BeCdTe<sub>2</sub> [Pmc2<sub>1</sub>, orthorhombic] by r2SCAN+rVV10 shifted to the HSE06 gap → a-axis refractive index at 589 nm 2.84, refractive index along the b axis at 589 nm 2.92, refractive index at 589 nm for light polarized along c 2.92
F<sub>8</sub>RbRe [P4/nmm, tetragonal] by r2SCAN shifted to the HSE06 gap → refractive index at 589 nm (E ⊥ c) 1.72, refractive index at 589 nm for light polarized along c 1.67